Measurements on Mo2N (fcc, Fm-3m) find a density of 9.46 g/cm³. Within r²SCAN, Mo<sub>2</sub>N (space group Pmm2, #25) is found to have a hull distance of 38 meV/atom, an E<sub>coh</sub> of 5.68 eV per atom, a total DOS at the Fermi energy of 0.43 per eV per atom, a bare Sommerfeld coefficient of 3.03 mJ/(mol K²) and a mass per unit volume of 9.52 g cm⁻³.